DFT results

At the r²SCAN+rVV10 level, selenium (#55) shows a formation enthalpy of 0.2 eV/atom. In experiments on Se (amorphous, vitreous), the formation enthalpy is 5 kJ/mol (298 K).
According to DFT-LDA, PtCu2Al2 (Cm) (remark: doubtful: it includes the strain energy of another functional's geometry) has a formation enthalpy of -0.5 eV/atom.